Simulation summary

[DFT-HSE06] BaEuAg₂Cu₂Ge₄ (C222), +2% uniaxial strain along [001], other dimensions held: spin polarization around the Fermi energy = 1.52 %, maximum atom-resolved spin moment = 6.951 Bohr magnetons
[DFT-PBEsol] (110) Co₅Pd surface (P4/mmm), 3.6 Å film (remark: doubtful): spin polarization around the Fermi energy = -74.93 %
[DFT-r2SCAN] Fe₃Pt₂Pd₅ (P4/mmm), on the lattice of Fe3Pt2Ni5: spin polarization around the Fermi energy = -37.38 %, maximum atom-resolved spin moment = 3.045 Bohr magnetons
[DFT-PBEsol] Rb₂CuNiCl₆ (P3̄m1), +1% biaxial strain in the (0001) plane: spin polarization around the Fermi energy = -15.22 %, maximum atom-resolved spin moment = 1.286 Bohr magnetons
[DFT-r2SCAN] Cr₂NbMoN₄ (P3m1), neutral missing Cr atom (VCr) (site 2 of 2), 32-atom cell (remark: doubtful): spin polarization around the Fermi energy = 1.08 %, maximum atom-resolved spin moment = 2.308 Bohr magnetons
[DFT-PBEsol] MnOs₆Al₅ (Cmmm), on the lattice of MnFe6Al5 (remark: doubtful): spin polarization around the Fermi energy = 10.67 %, maximum atom-resolved spin moment = 2.031 Bohr magnetons
[DFT-PBEsol] WFePt2 (P4/mmm), (110) surface, 3.8 Å film (remark: doubtful): spin polarization around the Fermi energy = -27.42 %
[DFT-PBEsol] AgBiF₅ (C2/c), Ag-site Cu (CuAg), 1 in 4: spin polarization around the Fermi energy = -0.85 %